Calculated properties

| crystal | space group | case | theory | remark | formation energy for EF in the middle of the band gap [eV] |
|---|---|---|---|---|---|
| SnGeO4 | I41md | Sn vacancy, in the growth that favours it most | r²SCAN with HSE06 band edges | - | 8.04 |
| B2Cd2O5 | P-1, No. 2 | In atom occupying a Cd lattice site, site 2i at 0.25 0.78 0.63, in the growth that favours it most | r²SCAN with HSE06 band edges | - | -0.44 |
| OII-HfO2 | - | O vacancy, site 4c at 0.48 0.25 0.84, in the growth that favours it most | r²SCAN with HSE06 band edges | further charges may be stable | -1.83 |
| Ba2O8Sn3 | C2/m, No. 12 | N atom occupying an O lattice site, site 4i at 0.09 0 0.4, in the growth that favours it most | r²SCAN with HSE06 band edges | - | 3.09 |
| O6Sr3W | R-3, No. 148 | La atom occupying a Sr lattice site, in the growth that favours it most | r²SCAN with HSE06 band edges | further charges may be stable | -0.92 |
| Ag2In2SSe3 | C2, No. 5 | Cr atom occupying an In lattice site, in the growth that favours it most | r²SCAN+rVV10 with HSE06 band edges | - | 1.58 |
| 2H-WS2 | P63/mmc | interstitial Na, in the growth that favours it most | r²SCAN+rVV10 with HSE06 band edges | - | 0.96 |
| ZnSnSbAs | Cc | Sb on As's site, in the growth that favours it most | r²SCAN+rVV10 with HSE06 band edges | - | 0.12 |
| O8SnSr6 | Fm-3m, No. 225 | Li atom occupying a Sr lattice site, in the growth that favours it most | r²SCAN with HSE06 band edges | further charges may be stable | 0.91 |
| Y2(CO3)3 | I213 | interstitial H, in the growth that favours it most | r²SCAN with HSE06 band edges | - | 1.71 |
| S9Sb8Se3 | P-1, No. 2 | S vacancy, site 2i at 0.48 0.81 0.21, in the growth that favours it most | r²SCAN+rVV10 with HSE06 band edges | further charges may be stable | 0.80 |
| BaO7S2 | P-1, No. 2 | H interstitial, in the growth that favours it most | r²SCAN with HSE06 band edges | - | 0.59 |
| SrMgP3O2N5 | P21/c | Pm on Sr's site, in the growth that favours it most | r²SCAN with HSE06 band edges | - | 0.71 |
| Ti2Ni2AlBi | I-42d | Ni vacancy, in the growth that favours it most | r²SCAN with HSE06 band edges | - | 1.47 |
| CsHoZnTe3 | Cmcm | Er on Ho's site, in the growth that favours it most | r²SCAN+rVV10 with HSE06 band edges | - | -0.01 |
| SbSe2 | C2/m, No. 12 | P atom occupying a Se lattice site, site 4i at 0.39 0 0.93, in the growth that favours it most | r²SCAN+rVV10 with HSE06 band edges | - | 1.09 |